First-principles data

Compound; Space group; Functional; Incompressibility [GPa]
CaCoRuGe2; I-4m2; MACE-MPA-0 (machine-learned potential); 93